formula & space group & system & method & workfunction [eV] \\
\hline
Mg$_6$Ir$_2$Ag (0001) & P-3m1 & t$_{film}$ = 8.5 Å & DFT-PBEsol & 3.29 \\
PuSn3 & Pm-3m & (110) surface, ending in 2 Sn over PuSn & DFT-r2SCAN & 4.28 \\
ZrCuGe$_2$ (113) & P4/nmm & - & DFT-r2SCAN & 4.10 \\
HfMoGe (100) & Pnma & t$_{film}$ = 10.4 Å & rev-vdW-DF2 & 3.53 \\
Mg$_3$TiNi$_4$ (110) & P4/mmm & t$_{film}$ = 8.4 Å & HISS & 3.94 \\
Co$_6$GaAl$_5$ (021) & Cmmm & terminated by a half-occupied layer of Co, with Al, Co, Al, Co, Al, Co, Al, Co and Al beneath & DFT-r2SCAN & 4.38 \\
Y$_2$ScIn$_2$ (101) & P4/mbm & t$_{film}$ = 7.6 Å & DFT (LDA) & 3.60 \\
Sc$_2$CoAl$_3$ (11-20) & P6$_3$/mmc & - & DFT-r2SCAN & 3.87 \\
ZrNbMn$_2$ (110) & Fm-3m & t$_{film}$ = 8.7 Å & DFT-r2SCAN & 4.01 \\
Y$_6$GeTe$_3$Se$_2$ (010) & C2/m & t$_{film}$ = 12.4 Å & DFT-r2SCAN & 2.75 \\
AuBiTe & - & (001) slab, thickness: approx. 10 Å, indexing: ordered cell, substitution: Sb for outermost Bi & DFT-HSE06 & 4.53 \\
La3Cr2N6 & I4/mmm & (101) surface, 3.7 Å film & DFT-r2SCAN & 3.24 \\
Ta$_8$V (100) & I4/mmm & t$_{film}$ = 9.7 Å & r²SCAN+SOC & 3.83 \\
Zr$_2$TcCo (110) & Fm-3m & - & DFT-r2SCAN & 4.25 \\
BaSr$_2$BiF$_4$ (102) & P4/mmm & - & DFT-r2SCAN & 2.72 \\
Ba4Y2Cu6O13 & Pmmm & (001) surface, ending in 2 Ba over O & DFT-r2SCAN & 1.39 \\